51R-SiC (space group R3m) was studied in non-SCC DFTB (tight binding), where its cell volume V (hexagonal axes) equals 1075 Å³ and its number of formula units Z equals 51.
MnP-type NiSi was studied in DFT (LDA), where its cell volume V (Z = 4) equals 92.40 Å³.
Mo₂Te₃Se (space group P-6m2) was studied in r2SCAN+rVV10, where its cell volume V (12 atoms) equals 291.8 Å³ and its volume per atom equals 24.32 Å³.
zinc blende SiGe was studied in PW91, where its cell volume V (8 atoms) equals 176.4 Å³ and its volume per atom equals 22.05 Å³.
Within r2SCAN+D3(BJ), TaW2SnS8 (space group Cm) is found to have a cell volume V (Z = 2) of 468.7 Å³.
Ga₃PAsSb (space group P3m1) was studied in DFT-r2SCAN, where its cell volume V equals 286.2 Å³, its number of formula units Z equals 2 and its volume per atom equals 23.85 Å³.
Within DFT-PBEsol, Cs₂InTlH₆ (space group Fm-3m) is found to have a cell volume V (Z = 4) of 708.0 Å³.
Ba2ZnAsSb (space group P21/m) was studied in SevenNet-0 (machine-learned potential), where its cell volume V equals 363.6 Å³, its number of atoms in the cell equals 10 and its volume per atom equals 36.36 Å³.
Within r2SCAN+rVV10, CdBiAs (space group P1) is found to have a cell volume V of 157.6 Å³, a number of atoms in the cell of 6 and a volume per atom of 26.27 Å³.
YBi₂O₄Cl (space group P4/mmm) was studied in PBE+U, where its cell volume V equals 137.7 Å³, its number of formula units Z equals 1 and its volume per atom equals 17.21 Å³.
Ti₂SnS₅Se (space group P3m1) was studied in rVV10, where its cell volume V equals 193.9 Å³ and its number of atoms in the cell equals 9.
Within DFT-PBEsol, Si3GeO8 (space group Cm) is found to have a cell volume V of 218.7 Å³ and a number of formula units Z of 2.
Within PET-OMat-S (machine-learned potential), Ag₂Sb₂Se₅S (space group Cm) is found to have a cell volume V of 559.2 Å³ and a number of formula units Z of 2.
RuRh (space group P-6m2) was studied in DFT (LDA), where its cell volume V equals 26.33 Å³, its number of atoms in the cell equals 2 and its volume per atom equals 13.17 Å³.
rock-salt ZnO (space group Fm-3m) was studied in DFT-PBEsol, where its cell volume V (8 atoms) equals 77.61 Å³ and its volume per atom equals 9.702 Å³.
Within DFT-r2SCAN, YRu (space group Pm-3m) is found to have a cell volume V of 39.04 Å³ and a number of formula units Z of 1.
Ta₄Nb₃ (space group R-3m) was studied in r2SCAN+SOC, where its cell volume V (hexagonal axes) equals 378.4 Å³ and its number of atoms in the cell equals 21.
Within optB88-vdW, Sn (space group Cmcm) is found to have a cell volume V (8 atoms) of 291.7 Å³.
Nb₂VZn (space group P4/mmm) was studied in DFT-HSE06, where its cell volume V (4 atoms) equals 63.29 Å³ and its volume per atom equals 15.82 Å³.
HfAu3 (space group P63/mmc) was studied in DFT-r2SCAN, where its cell volume V (Z = 2) equals 145.5 Å³.
Within MACE-MPA-0+D3(BJ) (machine-learned potential), Ag2CdGeS4 (space group Pmn21) is found to have a cell volume V of 364.4 Å³, a number of atoms in the cell of 16 and a volume per atom of 22.77 Å³.
AlBNP (space group P3m1) was studied in PET-OMat-S+D3(BJ) (machine-learned potential), where its cell volume V equals 45.40 Å³ and its number of atoms in the cell equals 4.
rock-salt BaTe (space group Fm-3m) was studied in RPBE, where its cell volume V (8 atoms) equals 370.4 Å³.
Within PBE+D3(BJ), VBr₂ (space group P-3m1) (remark: not the ground state) is found to have a cell volume V (Z = 1) of 74.57 Å³ and a volume per atom of 24.86 Å³.
Within MEAM (force field), CsCl-type CoAl is found to have a cell volume V (2 atoms) of 23.37 Å³.
Pd2Ni2GeSi3 (space group Pm) was studied in PET-OMat-S (machine-learned potential), where its cell volume V equals 112.3 Å³ and its number of formula units Z equals 1.
Within HSE06+D3, C13H6Cl2N3O2 (space group P21/c) is found to have a cell volume V of 1268 Å³, a number of formula units Z of 4 and a volume per atom of 12.19 Å³.
Be₄Si₂O₇(OH)₂ (space group Cmc2₁) was studied in optB86b-vdW, where its cell volume V equals 605.9 Å³, its number of atoms in the cell equals 68 and its volume per atom equals 8.910 Å³.
Within DFT-r2SCAN, CrPt2 (space group P4/mmm) is found to have a cell volume V of 175.7 Å³ and a number of atoms in the cell of 12.
Pu4BiSb3 (space group Pm-3m) was studied in rVV10, where its cell volume V (Z = 1) equals 258.2 Å³ and its volume per atom equals 32.28 Å³.
C14 Laves phase TiFe₂ was studied in DFT-r2SCAN, where its cell volume V equals 159.6 Å³ and its number of formula units Z equals 4.
In₄TeS₃ (space group Fmm2) was studied in HISS, where its cell volume V equals 893.6 Å³ and its number of formula units Z equals 4.